| crystal | space group | functional | result |
|---|---|---|---|
| SiH4 (silane) | I-43m, No. 217 | r2SCAN+D4 | lattice energy (E_latt) 16.3 kJ mol⁻¹ |
| HgIBr (mercury(II) bromide iodide) | Cmc2_1, No. 36 | r2SCAN+rVV10 | lattice energy (E_latt) 92.3 kJ mol⁻¹; non-dispersion-corrected lattice energy 48.8 kJ mol⁻¹ |
| AsF5 (arsenic pentafluoride) | Pmmn, No. 59 | r2SCAN+D4 | lattice energy (E_latt) 41.3 kJ mol⁻¹ |
| C2Cl4F2 | C2/m, No. 12 | r2SCAN+rVV10 | lattice energy (E_latt) 59.9 kJ mol⁻¹ |
| HgCH4 | P2_1/m, No. 11 | r2SCAN+D4 | lattice energy (E_latt) 42.2 kJ mol⁻¹ |
| Hg2IBr | I4mm, No. 107 | r2SCAN+rVV10 | lattice energy (E_latt) 156.2 kJ mol⁻¹; non-dispersion-corrected lattice energy 92.4 kJ mol⁻¹ |
| C3H4O2Se | P-1, No. 2 | r2SCAN+rVV10 | lattice energy (E_latt) 72.5 kJ mol⁻¹ |